## Li2CdSiTe4 (P-42m, No. 111)
DFT-HSE06 results
net magnetic moment: 0.00 μB per formula unit

## Co6SiGe (Fm-3m, No. 225)
BLYP results
remark: another spin order may be lower
net magnetic moment: 6.06 μB per formula unit

## Na7V2O2Cl9 (Immm)
r²SCAN+U+rVV10 results
net magnetic moment: 0.00 μB per formula unit

## AgCuF6 (P312, No. 149)
WC results
net magnetic moment: 0.00 μB per formula unit

## Ba2LuNbO6 (R-3, No. 148)
DFT-HSE06 results
net magnetic moment: 0.00 μB per formula unit

## Bi2IBr (C2/m, No. 12)
r²SCAN+D3 results
net magnetic moment: 0.00 μB per formula unit

## SnCl2·H2O (P212121)
r²SCAN+rVV10 results
net magnetic moment: 0.00 μB per formula unit

## Zr2CuSi4 (Cmcm, No. 63)
r²SCAN+rVV10 results
net magnetic moment: 0.00 μB per formula unit

## ScMnPd2 (P4/mmm, No. 123)
DFT (LDA) results
remark: other calculations of this phase find no net moment
net magnetic moment: 3.75 μB per formula unit

## Na8Ta2WSe12 (Cc, No. 9)
r²SCAN+rVV10 results
net magnetic moment: 0.00 μB per formula unit

## PrNiO3 perovskite (Pnma, No. 62)
DFT-r2SCAN results
remark: 4f moments left out
net magnetic moment: 1.0 μB per formula unit

## RuCoO3 (R-3, No. 148)
DFT-HSE06 results
net magnetic moment: 1.0 μB per formula unit

## K2Ti3O7 (P21/m, No. 11)
DFT-r2SCAN results
net magnetic moment: 0.00 μB per formula unit

## Sc2BiAs (P4/nmm, No. 129)
DFT-r2SCAN results
net magnetic moment: 0.00 μB per formula unit

## ScZr2C2O2 (R-3m, No. 166)
DFT-r2SCAN results
net magnetic moment: 0.00 μB per formula unit

## Ra2WMoO6 (I4/mmm, No. 139)
r²SCAN+U results
net magnetic moment: 0.00 μB per formula unit

## nickeline (NiAs) (P63/mmc)
r²SCAN+rVV10 results
net magnetic moment: 0.00 μB per formula unit

## Fe2RuZn3 (P4/mmm, No. 123)
DFT-PBEsol results
remark: another spin order may be lower
net magnetic moment: 5.21 μB per formula unit

## CsRbGd2Se4 (P2/m, No. 10)
DFT-HSE06 results
remark: another spin order may be lower
net magnetic moment: 14.0 μB per formula unit

## Pt3AlNi4 (Pmm2, No. 25)
DFT-PBEsol results
remark: another spin order may be lower
net magnetic moment: 2.62 μB per formula unit

## FePt6Hg (P4/mmm, No. 123)
vdW-DF-C09 results
remark: another spin order may be lower
net magnetic moment: 4.16 μB per formula unit

## Ca2RuBiO6 (C2/m, No. 12)
MS-B86bl results
remark: another spin order may be lower
net magnetic moment: 2.99 μB per formula unit

## MnTi2S6 (C2/m, No. 12)
r²SCAN+rVV10 results
net magnetic moment: 0.00 μB per formula unit

## AgSeS2O8 (C2/m, No. 12)
r²SCAN+rVV10 results
net magnetic moment: 0.00 μB per formula unit

## K3NiO2 (P42/mnm)
mBEEF results
net magnetic moment: 1.00 μB per formula unit

## K2PtAs2 (Cmcm, No. 63)
r²SCAN+rVV10 results
net magnetic moment: 0.00 μB per formula unit

## NaSr3PtO6 (R-3c, No. 167)
DFT-r2SCAN results
net magnetic moment: 1.00 μB per formula unit

## ScInSe2 (P63/mmc, No. 194)
DFT-r2SCAN results
net magnetic moment: 0.00 μB per formula unit

## Sc5Hf2Cd2B12 (P-3m1)
DFT-r2SCAN results
net magnetic moment: 0.00 μB per formula unit

## Cd2TaNbO7 (Imma, No. 74)
DFT-r2SCAN results
net magnetic moment: 0.00 μB per formula unit

## SnNbI6 (C2/m)
r²SCAN+rVV10 results
net magnetic moment: 0.00 μB per formula unit

## Zn3Te2Se (P3m1, No. 156)
r²SCAN+rVV10 results
net magnetic moment: 0.00 μB per formula unit